DFT-HSE06 predicts that α-B (uniaxially strained by +0.8% along [11$\bar{2}$0]) has a lattice constant a of 4.880 Å, a lattice constant c of 12.49 Å, a density of 2.496 g/cm³, a mean distance to the nearest neighbour of 1.718 Å, a shortest distance from B to its first shell of neighbours of 1.666 Å and a longest distance from B to its first shell of neighbours of 2.028 Å. As measured, unstrained B (phase not stated) has a density of 2.35 g/cm³ (theoretical density). As measured, unstrained B (α-rhombohedral, R-3m) has a = 4.908, c = 12.567 Å. r2SCAN+rVV10 predicts that 1L WSe$_2$ in contact with TiN(110) has a unrelaxed work of separation of 1.06 J/m², a spacing of 2.54 Å, a work function of the contact of 3.08 eV and a change of vacuum level on adding the sheet of 0.841 eV. HSEsol gives SnGa$_2$ZnN$_4$ (Pc) a calculated band gap of 2.2 eV. DFT-r2SCAN predicts that a dilute Co solute in Nb$_4$BaO$_6$ (P4/mmm) (remark: it replaces Nb; with a chemical potential of -0.21 eV for the replaced atom) has a heat of solution from its element of 1.84 eV. DFT-r2SCAN predicts that a random alloy of Sr0.1Ba0.9WO4 (I41/a) has a mixing energy of 2.3 meV/atom, an interaction parameter of 0.151 eV per shared site, a density of 6.33 g/cm³ and a volume above Vegard's law of 0.0 %. DFT-r2SCAN gives GaIn$_{11}$Ba (C2/m) a quadrupole coupling size (Ga) of 13.0 MHz and a highest NQR line (Ga) of 6.50 MHz. r2SCAN+rVV10 predicts that the (01$\bar{1}$5) face of CuNaS (R3m) (remark: may be polar) has a surface energy of 0.5 J/m2. DFT-r2SCAN predicts that MgHfZr (P4/nmm) has a volume of 23 Å³/atom. DFT-r2SCAN gives Mg$_4$NaAs$_3$ (R$\bar{3}$m) an energy above hull of 24 meV/atom, a cohesive energy of 2.84 eV/atom and a density of 3.09 g/cm³. DFT-r2SCAN predicts that Pd$_{10}$Ni$_5$Ti$_4$Mg (P4/m) has an energy of formation of -0.5 eV/atom. DFT-r2SCAN gives non-crystalline Cu$_{27}$Mo$_{26}$N$_{16}$Zr$_{31}$ (remark: a learned potential made the glass) a density of 7.88 g/cm³. DFT-PBEsol gives PbLaS$_2$Cl (P2$_1$/m) a mean electron mass of 0.56 m_e.